DFT results

BaIn2SiTe6 (space group I422) by r2SCAN+rVV10 → total spin moment 0.00 μB per formula unit
Cu2NiSiSe4 (space group Fmm2) by HSE06 hybrid DFT → total spin moment 0.00 μB per formula unit